Calculated properties

BeZn3Te4 (No. 215), +1.5% biaxial strain in the (111) plane, other dimensions held by PBEsol => lowest optical-branch frequency at the BZ center (negative for an imaginary mode) 61.30 cm-1, direction-averaged optical dielectric constant 8.659, orientationally averaged refractive index in the long-wavelength limit 2.943, extraordinary minus ordinary refractive index -0.018
Tb5O4(SeO3)2Cl3 (No. 12) by r²SCAN => per-atom electron population of the occupied O(2p) states 4.9, O 2p-band center vs. VBM (occupied states) -2.37 eV